CuAu-ordered GaAlN2 (P-4m2, no. 115), p-type carriers | r²SCAN + SOC | Seebeck coefficient at 900 K and a carrier concentration of 1e+18 cm⁻³: 809 μV K⁻¹ | Seebeck coefficient at 900 K and a carrier concentration of 1e+19 cm⁻³: 611 μV K⁻¹ | Seebeck coefficient at 900 K and a carrier concentration of 1e+20 cm⁻³: 414 μV K⁻¹ | Seebeck coefficient at 900 K and a carrier concentration of 1e+21 cm⁻³: 227 μV K⁻¹
monoclinic TlAlGeS3 (P21/m, no. 11) | DFT-r2SCAN | energy above hull (E_hull): 59 meV/atom | E_coh: 3.82 eV/atom | crystal density: 4.84 g/cm³ | formation energy per atom including spin-orbit coupling: -0.721 eV/atom
double perovskite Ba2LuTaO6 | GW (G0W0@r²SCAN) | calculated E_gap: 5.56 eV
orthorhombic Sn3O2Br2 (Cmcm, no. 63) | r²SCAN+rVV10 | formation energy per atom: -1.14 eV/atom
trigonal CsRbIrF6 (P312, no. 149) | DFT-r2SCAN | shortest Ir–F distance: 1.95 angstrom | shortest Rb–F distance: 2.75 angstrom | shortest Cs–F distance: 3.03 angstrom
tetragonal La2YZrO (P4/mmm, no. 123) | r²SCAN+rVV10 | imaginary part of the interband dielectric function at 0.5 eV: 59 | imaginary part of the interband dielectric function at 0.75 eV: 60 | imaginary part of the interband dielectric function at 1 eV: 43 | imaginary part of the interband dielectric function at 1.25 eV: 41 | imaginary part of the interband dielectric function at 1.5 eV: 32 | imaginary part of the interband dielectric function at 2 eV: 18
trigonal Li2ZrCl6 (P-31c, no. 163) | r²SCAN+rVV10 | V/N: 22.3 Å³ per atom
Pt2TeSe3 (C2/m) | r²SCAN+rVV10 | electron effective mass m*: 0.51 m0
orthorhombic Ta5Ga2Sb (Fmmm, no. 69) | DFT-r2SCAN | imaginary part of the interband dielectric function at 0.5 eV: 61 | imaginary part of the interband dielectric function at 0.75 eV: 40 | imaginary part of the interband dielectric function at 1 eV: 33 | imaginary part of the interband dielectric function at 1.25 eV: 27 | imaginary part of the interband dielectric function at 1.5 eV: 25 | imaginary part of the interband dielectric function at 2 eV: 23
Ti2VO4 (Fdd2) | r²SCAN+U | shortest Ti–O distance: 1.94 angstrom | shortest V–O distance: 2.07 angstrom
tetragonal Cu12GaGe3 (P4/mmm, no. 123) | DFT-r2SCAN | real part of the dielectric function at 633 nm: -19 | ε″(633 nm): 6.5
As8Ge14Se78 glass | DFT-r2SCAN (remark: a learned potential made the glass) | ε_s: 8.383
monoclinic Ni8Pt2Ge (C2/m, no. 12) | DFT-r2SCAN | total DOS at the Fermi energy calculated with SOC: 1.02 per eV per atom
MnRh0.5Ir0.5 (Pm-3m, no. 221), chemically disordered alloy | DFT-r2SCAN | enthalpy of mixing: 44.8 meV/atom | regular-solution interaction parameter: 0.359 eV per shared site | net spin magnetic moment per atom: 0.00 μ_B/atom | crystal density: 12.06 g/cm³ | excess volume over the linear Vegard interpolation between end members: 0.7 %
orthorhombic YNi5Sb3 (Cmcm, no. 63) | DFT-r2SCAN | electronic density of states at the Fermi level N(E_F): 0.57 per eV per atom
orthorhombic MoN2F5 (Immm, no. 71) | r²SCAN+U+rVV10 | electron effective mass along [100]: 2.4 m0 | electron effective mass along c: 9.3 m0 | conduction-band effective mass along b: 13 m0